Calculated properties

With r2SCAN meta-GGA, we obtain for Hf<sub>2</sub>N<sub>2</sub>Te (P4<sub>2</sub>/mmc) a net moment of 0.00 μB/formula unit.